Calculated properties

BaIn2Rh2 (P4/nmm) by DFT (r2SCAN) → density of electronic states at ε_F 0.45 per eV per atom
Mn3Na4PaSe8 (R-3m) by DFT (r2SCAN) → density of electronic states at ε_F 0.20 per eV per atom
CoMnTaTi (P4mm) by DFT (r2SCAN) → density of electronic states at ε_F 0.60 per eV per atom
CSe4Y5 (I4/mmm) by DFT (r2SCAN) → density of electronic states at ε_F 0.34 per eV per atom
Au2Ga2Mg2Sr (R-3m) by DFT (r2SCAN) → density of electronic states at ε_F 0.41 per eV per atom
Pd8Pt2Sb (C2/m) by DFT (r2SCAN) → density of electronic states at ε_F 1.01 per eV per atom
LaMg2Ni9 (R-3m) by DFT (r2SCAN) → density of electronic states at ε_F 0.67 per eV per atom
C3CrWY2 (Cm) by DFT (r2SCAN) → density of electronic states at ε_F 0.42 per eV per atom
Mg4YZn2 (P4_2/mnm) by DFT (r2SCAN) → density of electronic states at ε_F 0.42 per eV per atom
AlLaPdPt (P-6m2) by DFT (r2SCAN) → density of electronic states at ε_F 0.47 per eV per atom
CrV8 (I4/mmm) by DFT (r2SCAN) → density of electronic states at ε_F 1.27 per eV per atom
As3BiLa6P2 (C2/m) by r²SCAN+rVV10 → density of electronic states at ε_F 0.050 per eV per atom
AsAu5Ba6 (Immm) by DFT (r2SCAN) → density of electronic states at ε_F 0.71 per eV per atom
Sr2Pd4Zn3Ge (P-4m2) by DFT (r2SCAN) → density of electronic states at ε_F 0.50 per eV per atom
B12Ba2H12 (Fm-3) by DFT (r2SCAN) → density of electronic states at ε_F 0.40 per eV per atom
Zr2PtAl (Amm2) by DFT (r2SCAN) → density of electronic states at ε_F 0.95 per eV per atom
Ti2Ni9Sb (P4/mmm) by DFT (r2SCAN) → density of electronic states at ε_F 0.38 per eV per atom
Ba2Ga3Pt4Sb (P-4m2) by DFT (r2SCAN) → density of electronic states at ε_F 0.36 per eV per atom
Cr2Pd9Te (P4/mmm) by DFT (r2SCAN) → density of electronic states at ε_F 1.17 per eV per atom
Pd8SnTe2 (C2/m) by DFT (r2SCAN) → density of electronic states at ε_F 0.36 per eV per atom
As3Ba2BiPd4 (P-4m2) by DFT (r2SCAN) → density of electronic states at ε_F 0.53 per eV per atom
CoGa2Mn (I4/mmm) by DFT (r2SCAN) → density of electronic states at ε_F 0.28 per eV per atom
KSe6U2 (Immm) by r²SCAN+rVV10 → density of electronic states at ε_F 0.12 per eV per atom
LaY2Ag2Al7 (R-3m) by DFT (r2SCAN) → density of electronic states at ε_F 0.39 per eV per atom